Computed values

Within HSE06 with spin–orbit coupling, mobile electrons in CsLi₂(NH₂)₃ (Cmcm) is found to have a Seebeck coefficient (1e+18 cm⁻³ doping, 900 K) of -543 μV/K, a Seebeck coefficient (1e+19 cm⁻³ doping, 900 K) of -346 μV/K and a Seebeck coefficient (1e+20 cm⁻³ doping, 900 K) of -163 μV/K.

P-type transport in ordered Ba₀.₇₅Sr₀.₂₅O (Cmmm) was studied in r2SCAN with spin–orbit coupling, where its Seebeck coefficient (1e+18 cm⁻³ doping, 900 K) equals 790 μV/K, its Seebeck coefficient (1e+19 cm⁻³ doping, 900 K) equals 592 μV/K, its Seebeck coefficient (1e+20 cm⁻³ doping, 900 K) equals 396 μV/K and its Seebeck coefficient (1e+21 cm⁻³ doping, 900 K) equals 217 μV/K.

Within HSE06 with spin–orbit coupling, mobile electrons in calcium palladium fluoride CaPdF₆ (R-3) (remark: The electrons are so heavy that they may hop rather than move in bands, which the calculation assumes) is found to have a Seebeck coefficient (1e+18 cm⁻³ doping, 900 K) of -885 μV/K, a Seebeck coefficient (1e+19 cm⁻³ doping, 900 K) of -687 μV/K, a Seebeck coefficient (1e+20 cm⁻³ doping, 900 K) of -488 μV/K and a Seebeck coefficient (1e+21 cm⁻³ doping, 900 K) of -288 μV/K.

Electrons in SrYScTe4 (P2/m) was studied in HSE06 with spin–orbit coupling, where its Seebeck coefficient (1e+18 cm⁻³ doping, 900 K) equals -382 μV/K, its Seebeck coefficient (1e+19 cm⁻³ doping, 900 K) equals -427 μV/K, its Seebeck coefficient (1e+20 cm⁻³ doping, 900 K) equals -246 μV/K and its Seebeck coefficient (1e+21 cm⁻³ doping, 900 K) equals -98 μV/K.

Within r2SCAN with spin–orbit coupling, mobile electrons in potassium scandium fluoride KSc₂F₇ (Cmmm) is found to have a Seebeck coefficient (1e+18 cm⁻³ doping, 900 K) of -800 μV/K, a Seebeck coefficient (1e+19 cm⁻³ doping, 900 K) of -601 μV/K, a Seebeck coefficient (1e+20 cm⁻³ doping, 900 K) of -404 μV/K and a Seebeck coefficient (1e+21 cm⁻³ doping, 900 K) of -216 μV/K.

Electrons in ZnSeO4 (Cmcm) was studied in HSE06 with spin–orbit coupling, where its Seebeck coefficient (1e+18 cm⁻³ doping, 900 K) equals -517 μV/K, its Seebeck coefficient (1e+19 cm⁻³ doping, 900 K) equals -321 μV/K and its Seebeck coefficient (1e+20 cm⁻³ doping, 900 K) equals -142 μV/K.

Within HSE06 with spin–orbit coupling, mobile electrons in RbBe₂(BO₃)F₂ (R32) is found to have a Seebeck coefficient (1e+18 cm⁻³ doping, 900 K) of -559 μV/K, a Seebeck coefficient (1e+19 cm⁻³ doping, 900 K) of -362 μV/K and a Seebeck coefficient (1e+20 cm⁻³ doping, 900 K) of -176 μV/K.

Within r2SCAN with spin–orbit coupling, mobile electrons in strontium gallium tantalum oxide Sr₂GaTaO₆ (I4/m) is found to have a Seebeck coefficient (1e+18 cm⁻³ doping, 900 K) of -791 μV/K, a Seebeck coefficient (1e+19 cm⁻³ doping, 900 K) of -593 μV/K, a Seebeck coefficient (1e+20 cm⁻³ doping, 900 K) of -396 μV/K and a Seebeck coefficient (1e+21 cm⁻³ doping, 900 K) of -211 μV/K.

Within r2SCAN with spin–orbit coupling, p-type transport in Dy-Cu-Sn compound DyCuSn (P6₃/mmc) (remark: The undoped crystal's own electrons and holes change the coefficient by 10 μV/K or more up to 10²¹ per cm³ at 300 K, up to 10²¹ at 600 K and up to 10²¹ at 900 K, and the second set's often at heavier doping and lower temperature too. Those values, of which some even have their sign reversed, hang on the overlap, and on giving electrons and holes the same relaxation time. r2SCAN can close a real gap. In the DFT code and without spin-orbit coupling, HSE06 gives these bands no gap) is found to have a Seebeck coefficient (1e+18 cm⁻³ doping, 900 K) of -11 μV/K, a Seebeck coefficient (1e+19 cm⁻³ doping, 900 K) of -11 μV/K, a Seebeck coefficient (1e+20 cm⁻³ doping, 900 K) of -10 μV/K and a Seebeck coefficient (1e+21 cm⁻³ doping, 900 K) of -7 μV/K.

P-type transport in barium tantalum tungsten oxide Ba₄Ta₂WO₁₂ (R3m) was studied in r2SCAN with spin–orbit coupling (remark: The holes are so heavy that they may hop rather than move in bands, which the calculation assumes), where its Seebeck coefficient (1e+18 cm⁻³ doping, 900 K) equals 856 μV/K, its Seebeck coefficient (1e+19 cm⁻³ doping, 900 K) equals 658 μV/K, its Seebeck coefficient (1e+20 cm⁻³ doping, 900 K) equals 459 μV/K and its Seebeck coefficient (1e+21 cm⁻³ doping, 900 K) equals 259 μV/K.

Within r2SCAN with spin–orbit coupling, mobile electrons in tungsten molybdenum telluride WMo₂Te₆ (P3m1) (remark: The undoped crystal's own electrons and holes change the coefficient by 10 μV/K or more up to 10¹⁸ per cm³ at 600 K and up to 10¹⁹ at 900 K, and the second set's often at heavier doping and lower temperature too. Those values hang on the gap, and on giving electrons and holes the same relaxation time. r2SCAN usually makes a gap too narrow. HSE06 gives these bands a gap of 0.87 eV) is found to have a Seebeck coefficient (1e+18 cm⁻³ doping, 900 K) of -108 μV/K, a Seebeck coefficient (1e+19 cm⁻³ doping, 900 K) of -458 μV/K, a Seebeck coefficient (1e+20 cm⁻³ doping, 900 K) of -350 μV/K and a Seebeck coefficient (1e+21 cm⁻³ doping, 900 K) of -162 μV/K.

Within r2SCAN with spin–orbit coupling, holes in Tl2C2O4 (P21/c) is found to have a Seebeck coefficient (1e+18 cm⁻³ doping, 900 K) of 795 μV/K, a Seebeck coefficient (1e+19 cm⁻³ doping, 900 K) of 596 μV/K, a Seebeck coefficient (1e+20 cm⁻³ doping, 900 K) of 398 μV/K and a Seebeck coefficient (1e+21 cm⁻³ doping, 900 K) of 201 μV/K.

Holes in Ca2GeSiN4 (I-4) was studied in r2SCAN with spin–orbit coupling, where its Seebeck coefficient (1e+18 cm⁻³ doping, 900 K) equals 853 μV/K, its Seebeck coefficient (1e+19 cm⁻³ doping, 900 K) equals 655 μV/K, its Seebeck coefficient (1e+20 cm⁻³ doping, 900 K) equals 457 μV/K and its Seebeck coefficient (1e+21 cm⁻³ doping, 900 K) equals 259 μV/K.

P-type transport in LaSeF (P-6m2) was studied in r2SCAN with spin–orbit coupling, where its Seebeck coefficient (1e+18 cm⁻³ doping, 900 K) equals 685 μV/K, its Seebeck coefficient (1e+19 cm⁻³ doping, 900 K) equals 488 μV/K, its Seebeck coefficient (1e+20 cm⁻³ doping, 900 K) equals 296 μV/K and its Seebeck coefficient (1e+21 cm⁻³ doping, 900 K) equals 135 μV/K.

Within HSE06 with spin–orbit coupling, mobile electrons in AgCu₂PS₄ (I-42m) is found to have a Seebeck coefficient (1e+18 cm⁻³ doping, 900 K) of -644 μV/K, a Seebeck coefficient (1e+19 cm⁻³ doping, 900 K) of -450 μV/K, a Seebeck coefficient (1e+20 cm⁻³ doping, 900 K) of -277 μV/K and a Seebeck coefficient (1e+21 cm⁻³ doping, 900 K) of -144 μV/K.

Within r2SCAN with spin–orbit coupling, holes in Bi7Ta3O18 (C2/m) is found to have a Seebeck coefficient (1e+18 cm⁻³ doping, 900 K) of 701 μV/K, a Seebeck coefficient (1e+19 cm⁻³ doping, 900 K) of 502 μV/K, a Seebeck coefficient (1e+20 cm⁻³ doping, 900 K) of 304 μV/K and a Seebeck coefficient (1e+21 cm⁻³ doping, 900 K) of 107 μV/K.

Within r2SCAN with spin–orbit coupling, mobile electrons in aluminum vanadium molybdenum oxide AlVMoO₇ (Pnma) is found to have a Seebeck coefficient (1e+18 cm⁻³ doping, 900 K) of -763 μV/K, a Seebeck coefficient (1e+19 cm⁻³ doping, 900 K) of -565 μV/K, a Seebeck coefficient (1e+20 cm⁻³ doping, 900 K) of -365 μV/K and a Seebeck coefficient (1e+21 cm⁻³ doping, 900 K) of -158 μV/K.

Mobile electrons in Ca₂Ga₂SiO₆(OH)₂ (I-42m) was studied in r2SCAN with spin–orbit coupling, where its Seebeck coefficient (1e+18 cm⁻³ doping, 900 K) equals -538 μV/K, its Seebeck coefficient (1e+19 cm⁻³ doping, 900 K) equals -342 μV/K and its Seebeck coefficient (1e+20 cm⁻³ doping, 900 K) equals -159 μV/K.

Within HSE06 with spin–orbit coupling, p-type transport in potassium copper sulfide KCuS (Pnma) is found to have a Seebeck coefficient (1e+18 cm⁻³ doping, 900 K) of 753 μV/K, a Seebeck coefficient (1e+19 cm⁻³ doping, 900 K) of 554 μV/K, a Seebeck coefficient (1e+20 cm⁻³ doping, 900 K) of 355 μV/K and a Seebeck coefficient (1e+21 cm⁻³ doping, 900 K) of 151 μV/K.

P-type transport in potassium lead fluoride K₄PbF₆ (R-3c) was studied in HSE06 with spin–orbit coupling (remark: The holes are so heavy that they may hop rather than move in bands, which the calculation assumes), where its Seebeck coefficient (1e+18 cm⁻³ doping, 900 K) equals 806 μV/K, its Seebeck coefficient (1e+19 cm⁻³ doping, 900 K) equals 607 μV/K, its Seebeck coefficient (1e+20 cm⁻³ doping, 900 K) equals 408 μV/K and its Seebeck coefficient (1e+21 cm⁻³ doping, 900 K) equals 205 μV/K.

P-type transport in Ta₃Sb(PO₄)₆ (R3) was studied in HSE06 with spin–orbit coupling (remark: The holes are so heavy that they may hop rather than move in bands, which the calculation assumes), where its Seebeck coefficient (1e+18 cm⁻³ doping, 900 K) equals 721 μV/K, its Seebeck coefficient (1e+19 cm⁻³ doping, 900 K) equals 522 μV/K, its Seebeck coefficient (1e+20 cm⁻³ doping, 900 K) equals 322 μV/K and its Seebeck coefficient (1e+21 cm⁻³ doping, 900 K) equals 102 μV/K.

Within HSE06 with spin–orbit coupling, p-type transport in Sr₂GeS₄ (P2₁/m) is found to have a Seebeck coefficient (1e+18 cm⁻³ doping, 900 K) of 685 μV/K, a Seebeck coefficient (1e+19 cm⁻³ doping, 900 K) of 487 μV/K, a Seebeck coefficient (1e+20 cm⁻³ doping, 900 K) of 291 μV/K and a Seebeck coefficient (1e+21 cm⁻³ doping, 900 K) of 114 μV/K.

P-type transport in lanthanum gold antimonide LaAuSb₂ (P4/nmm) was studied in r2SCAN with spin–orbit coupling (remark: The undoped crystal's own electrons and holes change the coefficient by 10 μV/K or more up to 10²¹ per cm³ at 300 K, up to 10²¹ at 600 K and up to 10²¹ at 900 K, and the second set's often at heavier doping and lower temperature too. Those values, of which some even have their sign reversed, hang on the overlap, and on giving electrons and holes the same relaxation time. r2SCAN can close a real gap. HSE06 gives these bands no gap), where its Seebeck coefficient (1e+18 cm⁻³ doping, 900 K) equals -26 μV/K, its Seebeck coefficient (1e+19 cm⁻³ doping, 900 K) equals -26 μV/K and its Seebeck coefficient (1e+21 cm⁻³ doping, 900 K) equals -35 μV/K.

Electrons in Ti4SnO10 (P-1) was studied in r2SCAN with spin–orbit coupling, where its Seebeck coefficient (1e+18 cm⁻³ doping, 900 K) equals -774 μV/K, its Seebeck coefficient (1e+19 cm⁻³ doping, 900 K) equals -576 μV/K, its Seebeck coefficient (1e+20 cm⁻³ doping, 900 K) equals -379 μV/K and its Seebeck coefficient (1e+21 cm⁻³ doping, 900 K) equals -193 μV/K.